Formula; Symmetry; System; Method; Remark; Result
Y2AlSi (yttrium aluminum silicide); Amm2, No. 38; (001) face; r²SCAN; -; surface energy σ 1.0 J m⁻²
LiNH3Cl; Cmc2_1, No. 36; -; HSE; -; "theoretical minimum vertical gap between the valence and conduction bands 6.57 eV; theoretical fundamental gap including spin–orbit effects 6.56 eV"
yuanjiangite (SnAu); -; -; r²SCAN; -; lowest zone-center optical phonon frequency (negative if imaginary) 48.98 cm^-1
a-Ta0.51Si0.31Ti0.1Ga0.08O2.215; -; -; r²SCAN; a learned potential made the glass; static dielectric constant 11.838
Au3Na2KSbP; R3m, No. 160; -; HSE; -; mean atomic volume 25 A^3/atom
AgAl2O(BO3)2; C2; -; r²SCAN; -; "effective DOS Nv (T = 300 K) 2.4e+20 cm^-3; separation of the two highest valence bands in the VBM spin channel 0.06 eV; energy distance to the opposite-spin VBM 0.01 eV"
3C-SiC; F-43m; Co on C's site; DD-RSH-CAM; further charges may be stable; "ε(2+/3+) − Ev 0.67 eV; Ec − ε(2+/3+) 1.79 eV"
ScTaO4 (scandium tantalum oxide); Pnc2, No. 30; Cl replacing O, Wyckoff position 4c at (0.19, 0.21, 0.29); HSE; further charges may be stable; "ε(0/+) − Ev 4.82 eV; Ec − ε(0/+) 0.42 eV"